formula  symmetry  functional  remark  result
Hg2CdTe2Se  Cmc21  r2SCANh  -  volume of the conventional unit cell (Z = 4) 791.3 Å³
WSn3S5Se3  Cm  DFT-r2SCAN  -  conventional cell volume (24 atoms) 594.1 Å³; volume per atom 24.75 Å³
Li3BeC2  Cm  vdW-DF-cx  -  volume of the unit cell 264.0 Å³; number of formula units Z 4; volume per atom 11.00 Å³
Ge3Sn3N8  R-3m  DFT-PBEsol  -  conventional cell volume (hexagonal axes) 485.7 Å³; number of formula units Z 3
Ga6NP4As  R3  DFT-HSE06  -  volume of the conventional unit cell (hexagonal axes) 680.9 Å³; number of formula units Z 3
BiScO4  P2/c  DFT-HSE06  -  cell volume V 149.9 Å³; number of atoms in the cell 12
Th3Pt4  I-43d  DFT-r2SCAN  -  cell volume V 661.6 Å³; number of formula units Z 4
AuAgSe4  P2/c  DFT-r2SCAN  -  unit-cell volume 286.8 Å³; number of atoms in the cell 12; volume per atom 23.90 Å³
InAs  -  PBE+D4  -  unit-cell volume 228.3 Å³; number of atoms in the cell 8
Mg2ScAg  F-43m  MACE-MPA-0 (machine-learned potential)  -  unit cell volume (16 atoms) 331.8 Å³
W2SSe3  P-3m1  PBE+D3(BJ)  -  unit cell volume 230.6 Å³; number of formula units Z 2
Sr2OF2  Pnma  r2SCAN+rVV10  -  cell volume 312.6 Å³; number of atoms in the cell 20
Zn6S3Se2Te  P3m1  DFT-r2SCAN  -  conventional cell volume (12 atoms) 264.7 Å³
Ba2SrCu2HgO6  P4/mmm  r2SCAN+U  -  cell volume (Z = 1) 199.0 Å³
In4AlAsSb4  Imm2  DFT-HSE06  -  unit cell volume (20 atoms) 649.9 Å³
AgTe  F-43m  DFT (LDA)  -  unit cell volume 228.4 Å³; number of formula units Z 4
Y2AgSe  Cmcm  DFT-PBEsol  -  volume of the conventional unit cell 377.8 Å³; number of formula units Z 4
antifluorite Mg2Ge  -  r2SCAN-L  -  unit cell volume (Z = 4) 253.9 Å³
YNi2B2C  I4/mmm  DFT-PBEsol  -  volume of the conventional unit cell 126.6 Å³; number of atoms in the cell 12
Al2B3As3Sb2  Imm2  DFT (LDA)  -  unit cell volume 369.3 Å³; number of formula units Z 2
Li5NiO4  Aea2  r2SCAN+U  -  cell volume (Z = 4) 374.8 Å³
InGaAlSb3  P3m1  DFT-r2SCAN  -  volume of the conventional unit cell 187.1 Å³; number of atoms in the cell 6
LaCo2Zn2  C2/m  DFT-r2SCAN  -  volume of the conventional unit cell 183.8 Å³; number of formula units Z 2; volume per atom 18.38 Å³
Ta3W2C5  Immm  PET-OMAD-S (machine-learned potential)  -  unit-cell volume (20 atoms) 213.4 Å³
Y2CoC4  Ibam  DFT-r2SCAN  -  cell volume V 361.2 Å³; number of formula units Z 4; volume per atom 12.90 Å³
Ag  -  DFT-PBE  -  conventional cell volume (4 atoms) 71.27 Å³
InAlAsSb  Pmm2  DFT-HSE06  -  unit cell volume 228.6 Å³; number of atoms in the cell 8
Cd2Zn4S3Se3  Cm  DFT-r2SCAN  -  cell volume V 551.3 Å³; number of formula units Z 2
Fe3Pd3Mn2  Pmmm  PET-OMat-S (machine-learned potential)  not the ground state  cell volume (8 atoms) 112.2 Å³
Er3NiPd2Sn3  P-62m  DFT-PBE  -  unit cell volume 188.3 Å³; number of formula units Z 1; volume per atom 20.92 Å³
SbAs5  Cm  PET-OMAD-S (machine-learned potential)  -  cell volume 267.3 Å³; number of atoms in the cell 12
Sc3Au4Zn  P4/mmm  DFT-r2SCAN  -  unit cell volume 147.5 Å³; number of atoms in the cell 8; volume per atom 18.44 Å³